First-principles data

Sr2As (space group R-3m) by r2SCAN+rVV10 → total magnetic moment 0.00 μB/formula unit
Fe3B2 (space group Immm) by MS0 → net moment per formula unit 6.00 μB
monoclinic Hg2O4W (space group No. 15) by r2SCANh → net magnetic moment per f.u. 0.00 μ_B
orthorhombic CuLa2Se4Tl (space group No. 63) by r²SCAN → total spin moment 0.00 μB per formula unit
orthorhombic Ca6Li2Zn (space group No. 69) by r²SCAN → total magnetic moment 0.00 μB per formula unit
cubic CaPo (space group No. 225) by GGA-PBEsol → magnetic moment 0.00 μB per formula unit
monoclinic BiCl4Rb (space group No. 13) by r2SCAN+rVV10 → net magnetic moment 0.00 μB/formula unit
orthorhombic Br4KPbTl (space group No. 74) by r²SCAN → net magnetic moment per f.u. 0.00 μ_B
monoclinic CoOsRe3 (space group No. 11) by r2SCANh (remark: the magnetic order is undecided) → total spin moment 1.19 μB per formula unit
tetragonal Al3CoFe (space group No. 99) by r²SCAN (remark: the magnetic order is undecided) → magnetic moment 0.11 μB/formula unit
cubic B6Nd (space group No. 221) by r²SCAN (remark: 4f moments left out) → magnetic moment per formula unit 0.00 μB
rhombohedral O8Pd3Ru (space group No. 166) by r²SCAN (remark: the magnetic order is undecided) → net magnetic moment per f.u. 2.00 μ_B
tetragonal PbS2 (space group No. 140) by r2SCAN+rVV10 → magnetic moment per formula unit 0.00 μB
orthorhombic FeMnNi3 (space group No. 44) by HSE03 (remark: another spin order may be lower) → net moment per formula unit 9.00 μB
monoclinic CrF7FeSr (space group No. 15) by r²SCAN → net magnetic moment per f.u. 0.00 μ_B
rhombohedral AsGa3O7 (space group No. 160) by r2SCAN+rVV10 → net moment per formula unit 0.00 μB
HfAuIn (space group F-43m) by GGA-PBEsol → magnetic moment per formula unit 0.00 μB
hexagonal N3NaZr2 (space group No. 194) by r²SCAN → magnetic moment per formula unit 0.00 μB
triclinic N16O9WZr15 (space group No. 1) by r²SCAN → total magnetic moment per formula unit 0.00 μB
orthorhombic AsCa2Ir (space group No. 63) by r2SCAN+rVV10 → total spin moment 0.00 μB/formula unit
LiCo2FeS4 (space group I-4) by r²SCAN → total magnetic moment 1.00 μB/formula unit
tetragonal HfPt4TiZn2 (space group No. 123) by GGA-PBEsol → total magnetic moment 0.00 μB/formula unit
orthorhombic Fe2Sc6Tl (space group No. 71) by r²SCAN → magnetic moment 1.07 μB per formula unit
trigonal ILaNiO6 (space group No. 149) by r²SCAN (remark: other calculations of this phase find no net moment) → magnetic moment per formula unit 2.00 μB
orthorhombic As2CoK2 (space group No. 63) by r2SCAN+rVV10 (remark: the magnetic order is undecided) → net magnetic moment per f.u. 1.89 μ_B
triclinic Cu3Fe2MnO6 (space group No. 2) by PBE+U → magnetic moment 0.00 μB per formula unit
Nb2Co (space group P-3m1) by rSCAN (remark: another spin order may be lower) → magnetic moment 1.39 μB per formula unit
orthorhombic Ac2Ge2O7 (space group No. 19) by r²SCAN → net magnetic moment 0.00 μB/formula unit
orthorhombic AgCoCrO4 (space group No. 74) by r²SCAN (remark: another spin order may be lower) → net magnetic moment per f.u. 2.00 μ_B
Ba4V2O8Te (space group R-3m) by r²SCAN → net moment 0.00 μB/formula unit
1T-PdSe2 (space group P-3m1) by r²SCAN → magnetic moment per formula unit 0.00 μB
Ni7Cu5 (space group Pmm2) by r²SCAN (remark: the magnetic order is undecided) → total spin moment 0.00 μB/formula unit